Computed values

r²SCAN+rVV10 run on NiPd2Te6 in C2/m finished: volume of the conventional unit cell (Z = 2) = 430.2 Å³
r2SCAN run on LiH2OCl in Cmcm, #63 finished: volume of the conventional unit cell = 442.5 Å³, number of formula units Z = 8
PET-OMat-S (machine-learned potential) run on NaPb5 in P-42_1m, #113 finished: volume of the conventional unit cell = 416.9 Å³, number of formula units Z = 2
r²SCAN+SOC run on Hf2BiN in P6_3/mmc, #194 finished: volume of the conventional unit cell (8 atoms) = 140.2 Å³, volume per atom = 17.52 Å³
PBEsol run on ZrNbC2 in P4/mmm finished: volume of the conventional unit cell (4 atoms) = 47.02 Å³
r2SCAN run on Li7Pt in P-6m2, #187 finished: volume of the conventional unit cell (Z = 1) = 128.1 Å³
PBEsol run on HfRu2P2 in I4/mmm finished: volume of the conventional unit cell (Z = 2) = 142.9 Å³
SevenNet-l3i5 (machine-learned potential) run on zinc germanium phosphide in Fdd2, #43 finished: volume of the conventional unit cell (Z = 8) = 656.8 Å³, volume per atom = 20.52 Å³
PET-OMAD-S (machine-learned potential) run on WMoO6 in P3m1 finished: volume of the conventional unit cell (24 atoms) = 336.7 Å³
r2SCAN run on scandium oxide in Immm, #71 finished: volume of the conventional unit cell = 125.4 Å³, number of formula units Z = 2
r2SCAN run on PaGe2Si in P4/mmm, #123 finished: volume of the conventional unit cell (4 atoms) = 74.52 Å³
r²SCAN+rVV10 run on Cs2LiLuCl6 in Fm-3m, #225 finished: volume of the conventional unit cell = 1094 Å³, number of atoms in the cell = 40, volume per atom = 27.36 Å³